Calculated properties

## CCo2La2Si2 (space group No. 12)
DFT-r2SCAN results
La 5d contribution to N(EF) in states per eV per La atom: 0.47
La 4f contribution to N(EF) in states per eV per La atom: 0.099
Co 3d contribution to N(EF) in states per eV per Co atom: 0.67
Si 3p contribution to N(EF) in states per eV per Si atom: 0.28
C 2p contribution to N(EF) in states per eV per C atom: 0.22

## Fe-Ni-Pt compound Fe4NiPt5 (space group No. 123)
DFT-r2SCAN results
Fe 3d contribution to N(EF) in states per eV per Fe atom: 0.79
Ni 3d contribution to N(EF) in states per eV per Ni atom: 2.01
Pt 5d contribution to N(EF) in states per eV per Pt atom: 0.33

## Pt2NiGe (platinum nickel germanide) (space group No. 69)
DFT-r2SCAN results
Pt 5d contribution to N(EF) in states per eV per Pt atom: 0.22
Ni 3d contribution to N(EF) in states per eV per Ni atom: 0.44
Ge 4s contribution to N(EF) in states per eV per Ge atom: 0.020
Ge 4p contribution to N(EF) in states per eV per Ge atom: 0.070

## Ca2Ni3IrSb4 (calcium nickel iridium antimonide) (space group No. 115)
DFT-r2SCAN results
Ca 3d contribution to N(EF) in states per eV per Ca atom: 0.35
Ni 3d contribution to N(EF) in states per eV per Ni atom: 0.69
Ir 5d contribution to N(EF) in states per eV per Ir atom: 1.11
Sb 5s contribution to N(EF) in states per eV per Sb atom: 0.072
Sb 5p contribution to N(EF) in states per eV per Sb atom: 0.41

## PrNi9Si2 (space group I41/amd)
DFT-r2SCAN results
Pr 5d contribution to N(EF) in states per eV per Pr atom: 0.28
Ni 3d contribution to N(EF) in states per eV per Ni atom: 0.61
Si 3p contribution to N(EF) in states per eV per Si atom: 0.17

## La-Rh-Au compound La3RhAu2 (space group No. 12)
DFT-r2SCAN results
La 5d contribution to N(EF) in states per eV per La atom: 0.61
La 4f contribution to N(EF) in states per eV per La atom: 0.077
Rh 4d contribution to N(EF) in states per eV per Rh atom: 0.081
Au 5d contribution to N(EF) in states per eV per Au atom: 0.029

## AgAuSb4 (silver gold antimonide) (space group No. 10)
r²SCAN+rVV10 results
Ag 4d contribution to N(EF) in states per eV per Ag atom: 0.066
Au 5d contribution to N(EF) in states per eV per Au atom: 0.094
Sb 5s contribution to N(EF) in states per eV per Sb atom: 0.049
Sb 5p contribution to N(EF) in states per eV per Sb atom: 0.46

## Ti3RhC (titanium rhodium carbide) (space group No. 74)
DFT-r2SCAN results
Ti 3d contribution to N(EF) in states per eV per Ti atom: 0.80
Rh 4d contribution to N(EF) in states per eV per Rh atom: 0.31
C 2p contribution to N(EF) in states per eV per C atom: 0.063

## Nb5S4 (niobium sulfide) (space group No. 87)
DFT-r2SCAN results
Nb 4d contribution to N(EF) in states per eV per Nb atom: 0.81
S 3p contribution to N(EF) in states per eV per S atom: 0.11

## CaMg15In4 (space group P4/mmm)
DFT-r2SCAN results
Ca 3d contribution to N(EF) in states per eV per Ca atom: 0.91
In 5s contribution to N(EF) in states per eV per In atom: 0.059
In 5p contribution to N(EF) in states per eV per In atom: 0.71

## Nb-Mo-Ru compound Nb3Mo2Ru (space group No. 123)
DFT-r2SCAN results
Nb 4d contribution to N(EF) in states per eV per Nb atom: 0.43
Mo 4d contribution to N(EF) in states per eV per Mo atom: 1.00
Ru 4d contribution to N(EF) in states per eV per Ru atom: 0.65

## Ca2Zn2Ge3 (calcium zinc germanide) (space group No. 63)
DFT-r2SCAN results
Ca 3d contribution to N(EF) in states per eV per Ca atom: 0.26
Zn 3d contribution to N(EF) in states per eV per Zn atom: 0.007
Ge 4s contribution to N(EF) in states per eV per Ge atom: 0.034
Ge 4p contribution to N(EF) in states per eV per Ge atom: 0.20